DFT results

r2SCAN+DMFT at 600 K with a fixed double counting, paramagnetic gives tetragonal Al4LuMn2 (I4/mmm) (double counting: fixed, bands: r2scan, kelvin: 600) a charge gap of the paramagnetic DMFT solution of 0.0 eV, a maximum persistent local magnetic moment along one axis in the paramagnetic state (DMFT) of 1.56 μB and a largest equal-time local moment along one axis in DMFT of 2.46 μB.

r2SCAN+DMFT at 600 K with a fixed double counting, paramagnetic predicts that cubic Fe4MgZr (F-43m) (double counting: fixed, bands: r2scan, kelvin: 600) has a charge gap of the paramagnetic DMFT solution of 0.0 eV, a maximum persistent local magnetic moment along one axis in the paramagnetic state (DMFT) of 0.82 μB and a largest equal-time local moment along one axis in DMFT of 1.93 μB.

r2SCAN+DMFT at 600 K with a fixed double counting, paramagnetic predicts that Sr3NiPd8 (R3m) (double counting: fixed, bands: r2scan, kelvin: 600) has a charge gap of the paramagnetic DMFT solution of 0.0 eV, a maximum persistent local magnetic moment along one axis in the paramagnetic state (DMFT) of 0.94 μB and a largest equal-time local moment along one axis in DMFT of 1.03 μB.

r2SCAN+DMFT at 600 K with a fixed double counting, paramagnetic predicts that YFe4Al8 (I4/mmm) (double counting: fixed, bands: r2scan, kelvin: 600) has a charge gap of the paramagnetic DMFT solution of 0.0 eV, a maximum persistent local magnetic moment along one axis in the paramagnetic state (DMFT) of 0.90 μB and a largest equal-time local moment along one axis in DMFT of 1.88 μB.